First-principles data

## triclinic thallium protactinium chloride TlPa2Cl8 (space group P-1, No. 2)
r2SCAN+rVV10 results
unit cell volume: 287.1 Å³
number of formula units Z: 1
volume per atom: 26.10 Å³

## tetragonal Nb-Au-Al compound NbAuAl2 (space group P4/mmm, No. 123)
DFT (LDA) results
cell volume: 63.22 Å³
number of formula units Z: 1
volume per atom: 15.81 Å³